Computed values

crystal & symmetry & functional & computed smallest direct gap [eV] \\
\hline
GeH₃Cl & Cmc2₁ & DD-RSH-CAM & 8.478 \\